Crystal  Symmetry  Method  Remark  Result
Zr2RuPd2  I4/mmm  r2SCAN meta-GGA  -  volume of the unit cell 172.4 Å³; number of formula units Z 2
Cd4MgSe5  I-4m2  r2SCAN meta-GGA  -  unit cell volume (20 atoms) 566.8 Å³; volume per atom 28.34 Å³
Ba2TiSnO6  P4/mmm  WC  -  conventional cell volume 134.5 Å³; number of atoms in the cell 10; volume per atom 13.45 Å³
Cd3Zn2S5  R3m  SCAN  -  conventional cell volume (hexagonal axes) 683.2 Å³; number of atoms in the cell 30
V3Nb2Cr2  C2/m  GGA-PBEsol  -  cell volume 192.1 Å³; number of atoms in the cell 14
Ta2VFeCo2  C2/m  HSE06 hybrid DFT  -  unit-cell volume (Z = 2) 154.0 Å³
Ra2LaBiO6  C2/m  r2SCAN meta-GGA  -  cell volume (20 atoms) 352.2 Å³
ScAuSn  P-62m  r2SCAN meta-GGA  -  unit cell volume (9 atoms) 190.0 Å³
BaPt3Ga4  P4/mmm  DFT-LDA  -  cell volume V 152.1 Å³; number of atoms in the cell 8
GeHfO4  P321  GGA-PBEsol  -  unit cell volume (12 atoms) 257.2 Å³
TiSn5In2O2  I4/mmm  GGA-PBEsol  -  unit cell volume (Z = 2) 446.9 Å³
Mg2TiGeO6  R3  AM05  -  volume of the conventional unit cell (hexagonal axes, 30 atoms) 306.7 Å³
VMoGe4  Pmc2_1  rSCAN  -  cell volume (Z = 2) 184.3 Å³; volume per atom 15.36 Å³
AgLaO2  R-3m  PET-OMat-S (machine-learned potential)  -  cell volume (hexagonal axes, Z = 3) 194.2 Å³
Mg4Ta6Mo6InGeC9  C2/m  r2SCAN meta-GGA  -  unit cell volume (108 atoms) 1488 Å³; volume per atom 13.78 Å³
HfTa2Nb2N5  R3m  GGA-PBE  -  unit cell volume (hexagonal axes) 329.4 Å³; number of formula units Z 3
SnZr3SSe7  P3m1  GFN1-xTB (tight binding)  doubtful: it relaxed to a cell whose proportions differ from the given one's by over 8%  unit cell volume 275.2 Å³; number of formula units Z 1; volume per atom 22.93 Å³
Ta2Al3  Fdd2  GGA-PBEsol  -  unit cell volume 635.9 Å³; number of formula units Z 8
HgZn3STe3  Amm2  HSE06 hybrid DFT  -  cell volume V 449.7 Å³; number of formula units Z 2; volume per atom 28.11 Å³
Zn3CdTe4  P-43m  PBEsol+D3(BJ)  -  unit cell volume 232.7 Å³; number of formula units Z 1
MgZr2Rh  P4mm  GGA-PBEsol  -  volume of the conventional unit cell 76.62 Å³; number of formula units Z 1
GaBNAs  P-6m2  PBEsol+D3(BJ)  doubtful: it relaxed to a cell whose proportions differ from the given one's by over 8%  cell volume 65.13 Å³; number of atoms in the cell 4
Zn2P2O7  C2/c  r2SCAN meta-GGA  -  cell volume (44 atoms) 488.0 Å³; volume per atom 11.09 Å³
FeNi5  P-62m  HISS  -  unit cell volume 68.02 Å³; number of atoms in the cell 6
ScGaS3  Cc  r2SCAN meta-GGA  -  volume of the conventional unit cell (20 atoms) 471.6 Å³
ZrMoC2  P6_3/mmc  r2SCAN meta-GGA  -  conventional cell volume 91.36 Å³; number of atoms in the cell 8
Na6B2Se5S  P1  r2SCAN+D3(BJ)  -  volume of the conventional unit cell 309.5 Å³; number of formula units Z 1
B5N3PAs  Imm2  GGA-PBEsol  -  volume of the unit cell 165.4 Å³; number of formula units Z 2
Zn2SeTe  Cm  Stillinger-Weber (force field)  -  unit cell volume 409.6 Å³; number of formula units Z 4
BeZn2S3  P3m1  HSE06 hybrid DFT  -  cell volume V 107.5 Å³; number of atoms in the cell 6
PbScPuO6  P-31c  r2SCAN+U  -  conventional cell volume 274.5 Å³; number of atoms in the cell 18
Ga2In2P3As  I-4m2  HSE06 hybrid DFT  -  conventional cell volume 755.9 Å³; number of formula units Z 4